First-principles data

formula & symmetry & theory & hole effective mass in the ab plane [m₀] & m$_{h}$* (∥ c) [m₀] \\
\hline
tetragonal BiIn$_{2}$S$_{4}$ (bismuth indium sulfide) & P4/nnc & r2SCAN+rVV10 & 1.5 & 13 \\
trigonal KNaTeCl$_{6}$ & P312 & r2SCAN+rVV10 & 10 & 3.3 \\